First-principles data

Formula & Symmetry & Case & Theory & Result \\
\hline
Li3Cd2AuO6 & C2/m & - & DFT-r2SCAN & electron effective mass m_e* at 8° to [101] 0.60 m0; electron effective mass along b 1.2 m0; electron effective mass m_e* at 5° to [10−1] 3.9 m0 \\
Zn4O3S & I-42m, no. 121 & at 12 GPa & DFT-r2SCAN & min. optical phonon freq. at Γ (imag. as negative) 103.8 cm^-1; average high-frequency dielectric constant 4.807; long-wavelength index of refraction (isotropic average) 2.192 \\
SrZnHf2N4 & Cmcm, no. 63 & free holes & HSE06 + spin-orbit coupling & peak thermoelectric power factor per relaxation time at 300 K 15 ×10¹⁰ W/(m K² s); peak thermoelectric power factor per relaxation time at 600 K 32 ×10¹⁰ W/(m K² s); peak thermoelectric power factor per relaxation time at 900 K 46 ×10¹⁰ W/(m K² s) \\
Zn2SiSe4 & I-42m, no. 121 & - & r2SCAN + spin-orbit coupling & SOC-induced valence-band spin splitting 5 meV; valence-band spin-splitting coefficient α 0.15 eV Å; SOC-induced conduction-band spin splitting 0.00 meV \\